| compound | symmetry | case | theory | remark | CBM effective mass [m_e] |
|---|---|---|---|---|---|
| Mg3In2O6 | R3m, #160 | - | AM05 | - | 0.30 |
| C20H5F5 | P-1, #2 | - | r2SCAN+rVV10 | - | 11.00 |
| NdTm3S6 | P2_1/m, #11 | - | r2SCAN | - | 0.69 |
| ordered Ga0.2Al0.8As | I-4m2, #119 | -1% uniaxial strain along [110] | r2SCAN+rVV10 | - | 0.33 |
| TiSnS4 | I-4, #82 | 1 + 1 superlattice | r2SCAN | - | 0.68 |
| Eu2NiMnO6 double perovskite | - | - | r2SCAN+U | - | 7.30 |
| Ba2CdF6 | I4/mmm | - | r2SCAN | - | 0.57 |
| CsInI2 | R-3m, #166 | - | LDA | - | 0.39 |
| CaAu2F8 | I422, #97 | - | r2SCAN | - | 2.50 |
| NaTlTeSe4 | Cm, #8 | - | r2SCAN | - | 0.25 |
| BaCdAsI | R-3m | - | r2SCAN+rVV10 | - | 0.17 |
| POBr3 | Pmn21 | - | MVS | doubtful | 2.03 |
| InAl3P3Sb | P3m1 | - | HSE06 | doubtful | 0.21 |
| Mg3CdZn2O6 | P3m1, #156 | - | PBEsol | - | 0.28 |
| Mg2Cd8S6TeSe3 | Pm | at 2 GPa | r2SCAN | - | 0.16 |
| C26H10F8 | P-1, #2 | - | r2SCAN+rVV10 | - | 4.10 |
| AgIrS2 | R-3m, #166 | - | r2SCAN | - | 0.34 |
| ordered Al0.25In0.75O | Amm2, #38 | - | r2SCAN | - | 0.22 |
| BaEuInNbO6 | F-43m, #216 | - | r2SCAN | - | 2.90 |
| K2HgSnS4 | C2, #5 | - | r2SCAN+rVV10 | - | 0.39 |
| ordered Cr2Se1.5S1.5 | R3, #146 | - | r2SCAN | - | 2.20 |
| NaCuPuS3 | Cmcm | - | r2SCAN | - | 7.40 |
| SrTiIrO6 | P312, #149 | - | r2SCAN | - | 7.30 |
| SrB2O2(OH)4 | C2/c | - | r2SCAN | - | 0.56 |